## CoPd8 in I4/mmm
HSE06 hybrid DFT results
net magnetic moment: 5.3 μB per formula unit

## Sb2FeAlO6 in C2/m, No. 12
PW91 results
remark: doubtful; another spin order may be lower
net moment: 3.84 μB/formula unit

## CsU(PO4)2 in C2/m, No. 12
r2SCAN+U results
total magnetic moment: 1.00 μB per formula unit

## Y4MgZn in P4/mmm, No. 123
r2SCAN meta-GGA results
total spin moment: 0.00 μB/formula unit

## BiSb3Te6 in Pmc21
r2SCAN+rVV10 results
magnetic moment: 0.00 μB per formula unit

## LiLa2FeO6 in R-3
r2SCAN+U results
net magnetic moment: 0.00 μB/formula unit

## Fe2RuCl6 in P-1, No. 2
r2SCAN+rVV10 results
total magnetic moment: 0.00 μB per formula unit

## SrCaThPo4 in P2/m, No. 10
r2SCAN meta-GGA results
net magnetic moment per formula unit: 0.00 μB

## BaNi2As4 in Immm, No. 71
r2SCAN meta-GGA results
magnetic moment per formula unit: 0.00 μB

## PtNi5 in Cmmm, No. 65
DFT-LDA results
net magnetic moment: 3.33 μB/formula unit

## PaPuS4 in P4/mmm, No. 123
r2SCAN meta-GGA results
total magnetic moment: 5.00 μB per formula unit

## Mo6IrSi in Pm-3, No. 200
DFT (PBEsol) results
net moment: 0.00 μB/formula unit